When Pb4HgS5 (space group I4/mmm) is calculated with PET-MAD-S 1.6 (machine-learned potential), the conventional cell volume is 522.4 Å³, the number of formula units Z is 2 and the volume per atom is 26.12 Å³.
We ran PBEsol+U+D3 on hexagonal LuCuO₂ (space group P6₃/mmc) and found that its unit cell volume is 114.1 Å³ and its number of atoms in the cell is 8.
When rhombohedral Ni₂Ag₃ (space group R-3m) is calculated with r2SCAN meta-GGA, the unit-cell volume (hexagonal axes, Z = 3) is 220.2 Å³.
When InSeCl (space group P3m1) is calculated with PET-OMat-S+D3(BJ) (machine-learned potential), the conventional cell volume is 79.16 Å³ and the number of formula units Z is 1.
When orthorhombic BaMnS₃ (space group Pnma) is calculated with r2SCAN meta-GGA, the unit cell volume (20 atoms) is 451.0 Å³.
We ran SevenNet-0 (machine-learned potential) on monoclinic ordered Hf₀.₅Ti₀.₅Pd₂O₆ (space group C2/m) and found that its volume of the conventional unit cell is 407.3 Å³, its number of atoms in the cell is 36 and its volume per atom is 11.31 Å³.
We ran AM05 on Nb6IrAl (space group Pm-3) and found that its conventional cell volume (Z = 1) is 135.4 Å³.
We ran r2SCAN meta-GGA on tetragonal CePrSbO₂ (space group I4mm) and found that its unit cell volume (Z = 2) is 213.8 Å³.
We ran DFT-LDA on MoAlB MAB phase and found that its cell volume is 134.9 Å³ and its number of atoms in the cell is 12.
We ran PET-MAD-S 1.6 (machine-learned potential) on Si4GeC3 (space group P-43m) and found that its cell volume V (8 atoms) is 100.3 Å³.
When tetragonal ZrRuPtSi₂ (space group I-4m2) is calculated with SCAN, the unit cell volume is 152.7 Å³, the number of formula units Z is 2 and the volume per atom is 15.27 Å³.
When orthorhombic RuCo₂Rh₃Al₆ (space group Pmm2) is calculated with DFT (PBEsol), the volume of the unit cell is 150.5 Å³ and the number of formula units Z is 1.
We ran DFT (PBE) on monoclinic Mg₂Hg₂Se₂TeS (space group Pm) and found that its unit cell volume is 234.3 Å³ and its number of formula units Z is 1.
We ran SOGGA on orthorhombic Hf₂WAu (space group Cmmm) and found that its unit-cell volume (Z = 2) is 145.5 Å³.
We ran DFT (PBEsol) on tetragonal VNb₇ (space group P4/mmm) and found that its unit-cell volume is 135.8 Å³, its number of formula units Z is 1 and its volume per atom is 16.98 Å³.
We ran AM05 on delta1-MoN and found that its volume of the unit cell is 19.70 Å³ and its number of formula units Z is 1.
We ran r2SCAN meta-GGA on Ba3ZrTi2O9 (space group P4/mmm) and found that its conventional cell volume (15 atoms) is 202.3 Å³.
We ran SevenNet-0 (machine-learned potential) on cubic LaYTi₂O₆ (space group Fm-3m) and found that its cell volume is 483.9 Å³, its number of formula units Z is 4 and its volume per atom is 12.10 Å³.
When trigonal LiCuThI₆ (space group P3) is calculated with vdW-DF-cx, the volume of the conventional unit cell (Z = 1) is 326.2 Å³ and the volume per atom is 36.25 Å³.
When rhombohedral CsRaF₃ (space group R3c) is calculated with r2SCAN+rVV10, the cell volume (hexagonal axes, Z = 6) is 765.6 Å³ and the volume per atom is 25.52 Å³.
We ran MACE-MPA-0 (machine-learned potential) on rhombohedral Ca₂Pd₃Ga (space group R-3m) and found that its unit cell volume (hexagonal axes, Z = 3) is 347.8 Å³.
When hexagonal ZnO (space group P6₃/m) is calculated with PET-OMAD-S (machine-learned potential), the volume of the unit cell (Z = 6) is 170.8 Å³.
When triclinic KCr₃MnH₁₂ (space group P1) is calculated with r2SCAN meta-GGA, the cell volume is 180.0 Å³, the number of atoms in the cell is 17 and the volume per atom is 10.59 Å³.
We ran r2SCAN meta-GGA on Be15MoO16 (space group I-42m) and found that its volume of the unit cell is 470.4 Å³, its number of formula units Z is 2 and its volume per atom is 7.350 Å³.
When rhombohedral SrPu(BO₃)₂ (space group R-3) is calculated with r2SCAN+U, the volume of the unit cell (hexagonal axes, 30 atoms) is 397.8 Å³ and the volume per atom is 13.26 Å³.
We ran DFT (PBE) on orthorhombic MoCoNiSi₆ (space group Imm2) and found that its unit-cell volume is 252.2 Å³, its number of formula units Z is 2 and its volume per atom is 14.01 Å³.
When SnSi7C2 (space group Cm) is calculated with DFT (PBEsol), the cell volume V (20 atoms) is 343.9 Å³ and the volume per atom is 17.20 Å³.
We ran LAK on tetragonal Co₂B (space group I4/mcm) and found that its cell volume V (Z = 4) is 108.1 Å³ and its volume per atom is 9.010 Å³.
We ran Stillinger-Weber (force field) on orthorhombic Hg₃S₂Te (space group Imm2) and found that its cell volume (12 atoms) is 331.7 Å³.
We ran EAM (force field) on Ni3CuAl4 (space group P4/mmm) and found that its volume of the conventional unit cell (8 atoms) is 107.4 Å³.
We ran r2SCAN meta-GGA on rhombohedral Mn₂NCl (space group R-3m) (remark: not the ground state; doubtful) and found that its unit cell volume (hexagonal axes) is 175.1 Å³, its number of formula units Z is 3 and its volume per atom is 14.59 Å³.
We ran DFT-LDA on tetragonal AgTcO₄ (space group I4₁/a) and found that its unit cell volume is 292.4 Å³ and its number of atoms in the cell is 24.